DFT results

Q: What does r2SCAN+U give for a random solid solution of BiFe0.375Al0.625O3 (space group R3c, No. 161)?
A: The mean magnitude of ms(Fe) inside atomic spheres is 3.91 μB.

Task: estimate the r2SCAN+U result for a random solid solution of Zn0.125Mg0.875V2O4 (space group I4_1/a, No. 88).
Answer: mean magnitude of ms(V) inside atomic spheres 1.50 μB